DFT results

| compound | space group | method | remark | magnetic moment [μB/formula unit] |
|---|---|---|---|---|
| tetragonal Ti6Pd7Al16 | I4mm | DFT-r2SCAN | the magnetic order is undecided | 2.89 |
| tetragonal CsRbFeH4 | I-4m2 | HSE12s | another spin order may be lower | 3.98 |
| triclinic Ba2EuI5Br | P1 | DFT-PBE | - | 7.00 |
| MnPtSb | F-43m | DFT-PBE | - | 4.03 |
| tetragonal Ca2Ge2Bi | P4/mbm | DFT-PBEsol | - | 0.00 |
| orthorhombic Mn4Pt2CuAg | C222 | DFT-r2SCAN | - | 0.05 |
| monoclinic SrBe(AsO4)F | Cc | r2SCAN+rVV10 | - | 0.00 |
| triclinic CsRbKSnBS5 | P-1 | r2SCAN+rVV10 | - | 0.00 |
| CsNa3In4Te8 | P4/mcc | r2SCAN+rVV10 | - | 0.00 |
| Ag2TeO3 | P21/c | HSEsol | - | 0.00 |
| B2 CaTl | - | DFT-PBE | - | 0.00 |
| monoclinic Cd2CoO4 | P21/c | r2SCAN+U | - | 0.00 |
| CsCl-type TiAu | - | DFT (LDA) | - | 0.00 |
| rhombohedral CsDyO2 | R-3m | PBEsol+SOC | another spin order may be lower | 4.91 |
| trigonal CaBi2O6 | P-31m | DFT-r2SCAN | - | 0.00 |
| tetragonal distrontium rhodate (Sr2RhO4) | I4/mmm | DFT-PBEsol | - | 1.01 |
| cubic Be3Mn4Si3O12Se | P-43n | LAK | not the ground state | 20.00 |
| orthorhombic LaCu4Al2 | Pnma | DFT-r2SCAN | - | 0.00 |
| K2Mn4GeS3 | Amm2 | DFT-r2SCAN | - | 0.00 |
| monoclinic Ag2Ni(BO3)2 | C2/m | r2SCAN+U | - | 0.00 |
| orthorhombic CaV2O5 | Cmcm | DFT-PBEsol | other calculations of this phase find no net moment | 2.0 |
| monoclinic EuB2O2S2 | C2/c | DFT-r2SCAN | the magnetic order is undecided | 7.0 |
| rhombohedral TiSnO2 | R-3m | r2SCAN+U+rVV10 | - | 0.4 |
| trigonal BaBe2(PO4)2 | P-3m1 | r2SCAN0 | - | 0.00 |